Formula	Space group	System	Method	Remark	Result
Ba2Ag5Ge3	#115	-	DFT (r2SCAN)	-	mean Bader basin volume (Ba) 27.0 Å³; mean Bader basin volume (Ag) 23.4 Å³; mean Bader basin volume (Ge) 23.1 Å³
Li6CoFe(CO3)2(PO4)2	#6	-	hybrid DFT (HSE06)	-	calculated least direct gap 3.41 eV
CsTe	#55	Ba on the Cs site (Ba_{Cs}), Ba doping level: 6.25%	DFT-PBEsol	doubtful	net spin moment of the cell 0.456 μB; largest spin moment on one atom 0.032 μB
Bi2FeO(SeO3)2Cl3	#11	-	hybrid DFT (HSE06)	-	calculated band gap 3.09 eV
Pd (110) grown on LiZnP (110)	-	-	r2SCAN+rVV10	this method failed a lab check: work of separation	work of separation 2.71 J/m²
La2WMoC3	Cm	-	DFT (r2SCAN)	-	elastic constant (C44) 82.4 GPa; elastic constant (C55) 88.7 GPa; elastic constant (C66) 86.6 GPa; elastic constant (C15) 7.8 GPa; elastic constant (C25) 9.2 GPa; elastic constant (C35) 37.1 GPa
LaFe4Sb12	#204	-	DFT (r2SCAN)	-	largest atomic moment 1.13 μB; magnetisation 0.00 T; size of the spin polarisation at Fermi level 0.00 %; lead of parallel spins over the best other order -16 meV per magnetic atom
Li2HgSnS2Te2	#5	-	hybrid DFT (HSE06)	-	formation energy -0.69 eV/atom
Y2Co2CPb2	#12	-	SOGGA	-	density of states within about 0.2 eV of the Fermi level 0.678 states/eV per atom
TiMnNi2Pt2Al2	#115	-	DFT (r2SCAN)	-	states at the Fermi level per eV per atom of its element (Ti 3d) 1.17; states at the Fermi level per eV per atom of its element (Mn 3d) 0.30; states at the Fermi level per eV per atom of its element (Ni 3d) 0.69; states at the Fermi level per eV per atom of its element (Pt 5d) 0.29; states at the Fermi level per eV per atom of its element (Al 3p) 0.37
Mg4AuSn2	#65	-	DFT (r2SCAN)	-	plasma frequency 5.56 eV; rms Fermi velocity 8.49 ×10⁵ m/s; resistivity times mean free path 14.4 ×10⁻¹⁶ Ω m²; lowest plasma frequency 4.91 eV; highest plasma frequency 6.55 eV; resistivity times mean free path along best axis 11.4 ×10⁻¹⁶ Ω m²
Zn4InGaO7	#194	+3% [1-100] uniaxial strain	DFT-PBEsol	-	lowest optical phonon at the zone centre (negative if imaginary) 24.78 cm⁻¹
LiTlZrF6	#149	-	DFT (r2SCAN)	-	lattice constant a 5.414 Å; lattice constant c 6.047 Å; density 4.506 g/cm³; mean distance to the nearest neighbour 2.108 Å; shortest distance from F to its first shell of neighbours 2.017 Å; longest distance from F to its first shell of neighbours 2.042 Å
(110)-oriented scheelite-type gadolinium vanadate surface	-	a half layer of O termination above a half layer of O and GdV	DFT (r2SCAN)	-	outer atoms move out from slab middle (O) -0.20 Å
Y2NiRuAl4	#38	-	DFT (r2SCAN)	-	bulk modulus 94 GPa
BiScS3	#11	N on the S site (N_{S}), 2e site at (0.52, 0.25, 0.36), most favorable growth conditions for the defect	r2SCAN+rVV10 with HSE06 band edges	-	formation energy with Fermi level at valence band top (charge +3) 3.34 eV; formation energy with Fermi level at valence band top (charge +2) 2.48 eV; formation energy with Fermi level at valence band top (charge +1) 2.46 eV; formation energy with Fermi level at valence band top (charge -1) 2.95 eV
(10-1)-oriented RbMnF4·H2O surface	#15	H termination above HO, from the bulk band edges	hybrid DFT (HSE06)	-	surface ionization energy 7.50 eV
Y3Rh	#63	-	DFT (r2SCAN)	-	mean Bader charge (Y) 0.94 e; mean Bader charge (Rh) -2.82 e
NiAs-type aluminum arsenide	#194	uniaxial ε_[0001] = +2%, ε_⊥ = 0	hybrid DFT (HSE06)	-	lowest optical phonon at the zone centre (negative if imaginary) 147.1 cm⁻¹
Al2In2PAsSb2	Fmm2	-2% uniaxial strain along [100]	HSEsol	-	lowest optical phonon at the zone centre (negative if imaginary) 63.28 cm⁻¹
MgScCu4	#216	-	DFT-PBEsol	-	density of states within about 0.4 eV of the Fermi level 0.509 states/eV per atom
Ba2BiSbO6 (11-20) grown on NbFeSb (110)	-	-	r2SCAN+rVV10	-	work of separation 2.42 J/m²; shortest distance across 1.91 Å; interface dipole -0.248 eV
Sr7SnTa32O88	#149	-	DFT (r2SCAN)	-	density 7.85 g/cm³; energy above competing phases 2 meV/atom; cohesive energy 7.24 eV/atom
Cs3(CO3)Cl	#167	-	r2SCAN+rVV10	-	formation energy -1.98 eV/atom
α-magnesium pyrovanadate	#14	interstitial vanadium	hybrid DFT (HSE06)	-	transition level above valence band (+4/+3) 0.91 eV; transition level below conduction band (+4/+3) 3.87 eV; transition level above valence band (+2/+1) 2.93 eV; transition level below conduction band (+2/+1) 1.86 eV
Sr3Ir4Ga2	C2/m	-	DFT (r2SCAN)	-	shear modulus 33.9 GPa; Young's modulus 90.4 GPa; Poisson ratio 0.33; density 9.51 g/cm³; hydrostatic bulk modulus 88.0 GPa; universal anisotropy index 1.2
RhAsO4	#109	mobile electrons	HSE06 + SOC	-	highest power factor over relaxation time (300 K) 3.4 ×10¹⁰ W/(m K² s); highest power factor over relaxation time (600 K) 9.4 ×10¹⁰ W/(m K² s); highest power factor over relaxation time (900 K) 17 ×10¹⁰ W/(m K² s)
MoNi3Pt3	#176	-	DFT (r2SCAN)	-	field gradient Vzz (Mo) 1.67 ×10²¹ V/m²; field gradient's asymmetry (Mo) 0.00; quadrupole coupling size (Mo) 0.888 MHz; highest NQR line (Mo) 0.266 MHz; field gradient's asymmetry (Ni) 1
Li3AmBr6	#5	-	r2SCAN+rVV10	-	energy above hull 27 meV/atom; cohesive energy 3.39 eV/atom; density 4.70 g/cm³; formation energy with spin-orbit coupling -1.761 eV/atom
Zr2CuAl8	#123	-	DFT (r2SCAN)	-	shear modulus 60.1 GPa; Young's modulus 152 GPa; Poisson ratio 0.26; density 4.16 g/cm³; hydrostatic bulk modulus 106 GPa; universal anisotropy index 0.46
Mo2W2S7Te	#156	-0.8% [11-20] uniaxial strain	HSE06+D3	doubtful: two programs disagree under rev-vdW-DF2	mean electron effective mass 0.39 m_e
CsTl2NbS4	I-42m	-	r2SCAN+rVV10	-	mean Bader basin volume (Cs) 34.0 Å³; mean Bader basin volume (Tl) 31.5 Å³; mean Bader basin volume (Nb) 14.5 Å³; mean Bader basin volume (S) 33.1 Å³